We ran r2SCAN on the Zr-Ni-Ir compound Zr5Ni2Ir (I4/mcm, #140) and found that its hull distance is 33 meV atom⁻¹, its cohesive energy is 6.09 eV per atom, its D(EF) is 1.06 per eV per atom, its bare linear specific-heat coefficient γb is 20.00 mJ/(mol K²), its density is 8.52 g/cm3 and its E_form (SOC) is -0.486 eV per atom. We ran r2SCAN on the La-Au-Zn compound LaAu6Zn6 (Immm, #71) and found that its hull distance is 14 meV atom⁻¹, its cohesive energy is 2.96 eV per atom, its D(EF) is 0.27 per eV per atom, its bare linear specific-heat coefficient γb is 8.5 mJ/(mol K²), its density is 12.74 g/cm3 and its E_form (SOC) is -0.401 eV per atom.